Simulation summary

With PET-OMat-S (machine-learned potential), we obtain for Fe5NiIr5Ga in P1 (remark: not the ground state) a conventional cell volume of 150.3 Å³ and a number of formula units Z of 1.
With PET-OMat-S (machine-learned potential), we obtain for B2 BePd a conventional cell volume (2 atoms) of 22.58 Å³.
With PBEsol, we obtain for silicon carbide in Pmm2 a conventional cell volume of 126.2 Å³ and a number of atoms in the cell of 12.
Calculations on Ti3Hg in Pm-3m with RPBE yield a conventional cell volume (Z = 1) of 72.85 Å³.
Calculations on TaC in F-43m with PET-MAD-S 1.6 (machine-learned potential) yield a conventional cell volume of 111.8 Å³ and a number of formula units Z of 4.
With r2SCAN+U, we obtain for BiFe(BO3)2 in R-3 a conventional cell volume (hexagonal axes) of 325.5 Å³ and a number of atoms in the cell of 30.
With r2SCAN, we obtain for thallium nickelate in Pnma a conventional cell volume (20 atoms) of 212.6 Å³ and a volume per atom of 10.63 Å³.
With r2SCAN, we obtain for Ni2CuAuN in P4/mmm a conventional cell volume (Z = 1) of 56.05 Å³.
With r2SCAN, we obtain for Ba2ZrSe2S2 in I4/mmm a conventional cell volume of 410.8 Å³ and a number of formula units Z of 2.
With HSE06+D3, we obtain for Cs2Ba2Mg3(CO3)6 in R-3 a conventional cell volume (hexagonal axes) of 1227 Å³ and a number of atoms in the cell of 93.
Calculations on molybdenum phosphide in P-6m2 with LAK yield a conventional cell volume of 29.54 Å³, a number of formula units Z of 1 and a volume per atom of 14.77 Å³.
With SevenNet-0+D3(BJ) (machine-learned potential), we obtain for spinel CdAl2S4 in Fd-3m a conventional cell volume (Z = 8) of 1082 Å³.
With r2SCAN, we obtain for Cs2YbF5 in C2/m a conventional cell volume of 667.5 Å³ and a number of atoms in the cell of 32.
Calculations on Mn3F8 in P-1 with PBE yield a conventional cell volume of 155.0 Å³ and a number of atoms in the cell of 11.
Calculations on La2Ni2I in P6_3/mmc with r2SCAN+rVV10 yield a conventional cell volume (Z = 2) of 256.7 Å³.
With r2SCAN+rVV10, we obtain for CsTeS2 in P2/c a conventional cell volume of 585.8 Å³ and a number of formula units Z of 4.